Calculations on TiGe2 (space group P6_222) with r2SCAN+SOC yield a unit cell volume (9 atoms) of 142.1 Å³.
Calculations on GdFeO3-type MnBiO3 with r2SCAN yield a unit cell volume of 237.4 Å³ and a number of formula units Z of 4.
With r2SCAN, we obtain for GaAl2La3Ca3Si3 (space group C2) a unit cell volume of 638.4 Å³, a number of atoms in the cell of 24 and a volume per atom of 26.60 Å³.
Calculations on MnCs2I4 (space group P2_1/m) with r2SCAN+rVV10 yield a unit cell volume (Z = 2) of 645.0 Å³.
With r2SCAN, we obtain for ScNi4S2 (space group P42/mnm) a unit cell volume (Z = 2) of 168.8 Å³ and a volume per atom of 12.06 Å³.
With r2SCAN+rVV10, we obtain for InSr2RbBr6 (space group P2_1/m) a unit cell volume (20 atoms) of 706.4 Å³.
Calculations on MoHf2C3 (space group C2/m) with r2SCAN yield a unit cell volume (12 atoms) of 140.0 Å³.
With HSE06, we obtain for MnRbKF5 (space group Pmmm) a unit cell volume (8 atoms) of 149.3 Å³.
With MS2, we obtain for B2 FeTi a unit cell volume of 25.36 Å³, a number of atoms in the cell of 2 and a volume per atom of 12.68 Å³.
Calculations on Be4BP (space group R-3m) with r2SCAN yield a unit cell volume (hexagonal axes, 18 atoms) of 174.1 Å³.
With r2SCAN, we obtain for SnSiO4 (space group I-4) a unit cell volume of 213.7 Å³ and a number of formula units Z of 2.
Calculations on TaBiO4 (space group C2) with r2SCAN+SOC yield a unit cell volume of 184.0 Å³ and a number of atoms in the cell of 12.
With PBEsol, we obtain for SnNb2CGe2 (space group I-4m2) (remark: doubtful: it relaxed to a cell whose proportions differ from the given one's by over 8%) a unit cell volume of 234.7 Å³ and a number of formula units Z of 2.
Calculations on BiCaH (space group P4/nmm) with r2SCAN yield a unit cell volume (Z = 2) of 134.5 Å³.
Calculations on TcNb4Sb (space group P3m1) with PBEsol yield a unit cell volume (6 atoms) of 103.8 Å³.
Calculations on TmMg7Pd8Sn8 (space group F-43m) with r2SCAN yield a unit cell volume (Z = 4) of 2034 Å³ and a volume per atom of 21.19 Å³.
With LDA, we obtain for RuRh3 (space group I4/mmm) a unit cell volume (8 atoms) of 105.5 Å³.
Calculations on SnZnO3 (space group C2/m) with MACE-MPA-0 (machine-learned potential) yield a unit cell volume (Z = 4) of 255.1 Å³.
With LDA, we obtain for Zn3Ta (space group Pm-3m) a unit cell volume (4 atoms) of 55.72 Å³ and a volume per atom of 13.93 Å³.
With PBE, we obtain for WTiO5 (space group I4mm) a unit cell volume of 247.4 Å³ and a number of formula units Z of 2.
With HSE06, we obtain for MgGa2O4 (space group P4122) a unit cell volume (Z = 4) of 282.8 Å³.
Calculations on MoTi2C2Si (space group P3m1) with HSE06 yield a unit cell volume of 140.8 Å³ and a number of atoms in the cell of 12.
With PBEsol, we obtain for PbCdMnFe (space group P4mm) a unit cell volume of 69.56 Å³, a number of formula units Z of 1 and a volume per atom of 17.39 Å³.
Calculations on Sn3AsTe2 (space group I4/mmm) with LDA yield a unit cell volume of 333.5 Å³, a number of atoms in the cell of 12 and a volume per atom of 27.79 Å³.
With r2SCAN, we obtain for Cu6ScSi2 (space group P4/mmm) a unit cell volume (9 atoms) of 118.7 Å³.
With PBEsol, we obtain for PtPdLu2Si2 (space group Pc) (remark: doubtful: it relaxed to a cell whose proportions differ from the given one's by over 8%) a unit cell volume of 226.2 Å³, a number of atoms in the cell of 12 and a volume per atom of 18.85 Å³.
With r2SCAN, we obtain for GaRh6Zr (space group P4/mmm) a unit cell volume (Z = 1) of 116.4 Å³.
With MS2, we obtain for CsCl-type HfRh a unit cell volume (2 atoms) of 33.95 Å³.
With MACE-MPA-0 (machine-learned potential), we obtain for AlScB2N4 (space group Pm) a unit cell volume of 70.64 Å³ and a number of formula units Z of 1.
With rev-vdW-DF2, we obtain for YOI (space group P4/nmm) a unit cell volume of 141.2 Å³ and a number of formula units Z of 2.
Calculations on RuMn2P3 (space group Pnma) with r2SCAN yield a unit cell volume (Z = 4) of 310.8 Å³.
Calculations on TiHfMn2O6 (space group R3) with LDA yield a unit cell volume (hexagonal axes) of 317.6 Å³ and a number of atoms in the cell of 30.